According to r²SCAN+rVV10, Ag3AsSe4 [P-43m] has an energy above hull of 92 meV/atom, a cohesive energy of 2.95 eV/atom, a states at Fermi level of 0.32 per eV per atom, an unenhanced Sommerfeld coefficient of 6.00 mJ/(mol K²) and a density of 5.77 g/cm³.
According to DFT (r2SCAN), Sc2Fe5SnB2 [#127] has an energy above hull of 226 meV/atom, a cohesive energy of 4.89 eV/atom, a states at Fermi level of 0.65 per eV per atom, an unenhanced Sommerfeld coefficient of 15.3 mJ/(mol K²), a density of 6.57 g/cm³ and a formation energy with spin-orbit coupling of -0.184 eV/atom.
At the DFT (r2SCAN) level, CrAlB [Cmcm] shows an energy above hull of 1 meV/atom, a cohesive energy of 4.75 eV/atom, a states at Fermi level of 0.27 per eV per atom, an unenhanced Sommerfeld coefficient of 1.92 mJ/(mol K²) and a density of 4.91 g/cm³.
According to DFT (r2SCAN), TaRh5Ga4 [P4/mmm] has an energy above hull of 16 meV/atom, a cohesive energy of 5.36 eV/atom, a states at Fermi level of 0.33 per eV per atom, an unenhanced Sommerfeld coefficient of 7.8 mJ/(mol K²), a density of 11.63 g/cm³ and a formation energy with spin-orbit coupling of -0.705 eV/atom.
According to DFT (r2SCAN), K3Nb3O6(BO3)2 [#157] has a vibrational entropy (50 K) of 34 J/(mol K), a vibrational entropy (100 K) of 118 J/(mol K), a vibrational entropy (200 K) of 284 J/(mol K), a vibrational entropy (298 K) of 418 J/(mol K), a vibrational entropy (600 K) of 702 J/(mol K) and a vibrational entropy (1000 K) of 940 J/(mol K).
According to DFT (r2SCAN), HfFeIrGa [#216] has an energy above hull of 151 meV/atom, a cohesive energy of 5.79 eV/atom, a states at Fermi level of 0.04 per eV per atom, an unenhanced Sommerfeld coefficient of 0.40 mJ/(mol K²), a density of 14.05 g/cm³ and a formation energy with spin-orbit coupling of -0.542 eV/atom.
According to DFT (r2SCAN), Sr5Nb5O16 [#31] has an energy above hull of 58 meV/atom, a cohesive energy of 6.42 eV/atom, a states at Fermi level of 0.16 per eV per atom, an unenhanced Sommerfeld coefficient of 9.6 mJ/(mol K²) and a density of 5.16 g/cm³.
According to DFT (r2SCAN), TiW2Mn [#129] has a cohesive energy of 5.97 eV/atom, a states at Fermi level of 0.52 per eV per atom, an unenhanced Sommerfeld coefficient of 4.88 mJ/(mol K²), a density of 13.44 g/cm³ and a formation energy with spin-orbit coupling of 0.000 eV/atom.
At the DFT (r2SCAN) level, Sr3Zn3Ga8 [#12] shows an energy above hull of 104 meV/atom, a cohesive energy of 2.68 eV/atom, a states at Fermi level of 0.34 per eV per atom, an unenhanced Sommerfeld coefficient of 11.2 mJ/(mol K²) and a density of 5.84 g/cm³.
According to PBEsol+DMFT, BaRuO3 [#186] has an electronic heat capacity coefficient γ of 22.635 mJ/(mol K²).
According to DFT (r2SCAN), La3In3Al [#12] has an energy above hull of 23 meV/atom, a cohesive energy of 3.85 eV/atom, a states at Fermi level of 0.51 per eV per atom, an unenhanced Sommerfeld coefficient of 8.40 mJ/(mol K²) and a density of 6.22 g/cm³.
At the DFT (r2SCAN) level, NbIr3Ga2 [#123] shows an energy above hull of 39 meV/atom, a cohesive energy of 6.15 eV/atom, a states at Fermi level of 0.28 per eV per atom, an unenhanced Sommerfeld coefficient of 3.96 mJ/(mol K²), a density of 15.48 g/cm³ and a formation energy with spin-orbit coupling of -0.543 eV/atom.